Calculated properties

- SeO2 (Pmc21): r²SCAN+D3(BJ) unit cell volume 169.9 Å³, number of formula units Z 4, volume per atom 14.16 Å³
- Si3Ge2Sn (Cm): PET-OMat-S (machine-learned potential) unit cell volume 284.4 Å³, number of formula units Z 2, volume per atom 23.70 Å³
- SrAlSnTaO6 (R3m): r²SCAN+rVV10 unit cell volume (hexagonal axes, 30 atoms) 355.8 Å³
- HfOS (P213): DFT (r2SCAN) unit cell volume (Z = 4) 183.4 Å³
- Fe2Cu4SeS3 (Cm): DFT-PBEsol unit cell volume 263.9 Å³, number of atoms in the cell 20
- Hf2CSe (P63/mmc): OFR2 unit cell volume (8 atoms) 124.5 Å³
- MgZrNi2 (Fm-3m): r²SCAN-L unit cell volume 240.9 Å³, number of formula units Z 4
- Ag2HgGeTe4 (I-4): hybrid DFT (HSE06) unit cell volume (16 atoms) 519.2 Å³